Calculated properties

Crystal; Space group; Case; Functional; Remark; Surface energy [J/m2]
B2CY (201) surface; Pbam; top layer B, then B and Y; r²SCAN; -; 1.68
Ca4N2BrI; R-3m; (11-20) surface, 3.7 Å film; r²SCAN; -; 0.53
InLa5Se4 (100) surface; I4/m; 9.7 Å thick film; PET-OMat-S (machine-learned potential); -; 0.66
WMn3B4; Pm; (101) surface; r²SCAN; -; 2.75
Li3N3Sr (011) surface; P1; -; r²SCAN; may be polar; 0.70
BaBiPd2Sn (100) surface; P21/m; top layer Pd, then BaBi; r2SCAN+rVV10; -; 0.97
B8AsP; R3m; (10-14) surface; r2SCAN+rVV10; may be polar; 2.38
Ga2Te3 (310) surface; C2221; -; r2SCAN+rVV10; -; 0.40
AgBiSr (0001) surface; P63/mmc; top layer a half-occupied layer of Sr, then AgBi; r2SCAN+rVV10; -; 0.86
Sr2GaO4; I4/mmm; (110) surface; r²SCAN; -; 0.67
Ta2MoCo9; P-3m1; (0001) surface, 6.2 Å film; r²SCAN; -; 2.60
Hf3Re3N; Fd-3m; (110) surface; r²SCAN; -; 2.82
As2CaP (10-1) surface; P-1; -; r²SCAN; -; 0.67
ordered LaGa1.5Al0.5N3 (100) surface; P1; -; r²SCAN; -; 1.37
B2Co5GaSc2 (100) surface; P4/mbm; -; r²SCAN; -; 2.64
NbSe3Tl (102) surface; Pnma; -; r2SCAN+rVV10; -; 0.31